Computed values

According to BEEF-vdW, L12 Pt3Pd has a lowest Γ-point phonon frequency excluding acoustic modes (imaginary reported as negative) of 114.3 cm⁻¹.

According to DFT-r2SCAN, LaFeCoP2 [I-4m2] has a lowest Γ-point phonon frequency excluding acoustic modes (imaginary reported as negative) of 117.0 cm⁻¹.

According to DFT-r2SCAN, Ti3Pd5 [P4/mmm, no. 123] (biaxially strained by +3% in the (001) plane) has a lowest Γ-point phonon frequency excluding acoustic modes (imaginary reported as negative) of 51.39 cm⁻¹.

At the PET-MAD-S 1.6 (machine-learned potential) level, Y2ScInN4 [Pmmm, no. 47] shows a lowest Γ-point phonon frequency excluding acoustic modes (imaginary reported as negative) of 83.35 cm⁻¹.

According to DFT-r2SCAN, InGa4Al2Sb7 [R3m] has a lowest Γ-point phonon frequency excluding acoustic modes (imaginary reported as negative) of 26.20 cm⁻¹, a Tr(κL)/3 at 300 K of 18.00 W/m-K and an average lattice thermal conductivity of the isotopically pure crystal at 300 K of 18.27 W/m-K.

According to DFT-PBEsol, CaMg2Pt3 [P4/mmm, no. 123] (lattice fixed to that of CaMg2Au3) has a lowest Γ-point phonon frequency excluding acoustic modes (imaginary reported as negative) of 53.96 cm⁻¹.

At the DFT-r2SCAN level, CsRbBi2S4 [C2, no. 5] (under +3.6% shear between [100] and [010]) shows a lowest Γ-point phonon frequency excluding acoustic modes (imaginary reported as negative) of 31.46 cm⁻¹.

At the MACE-MPA-0 (machine-learned potential) level, Ge5Si3 [Pm, no. 6] (biaxially strained by +2.4% in the (001) plane) shows a lowest Γ-point phonon frequency excluding acoustic modes (imaginary reported as negative) of 79.03 cm⁻¹.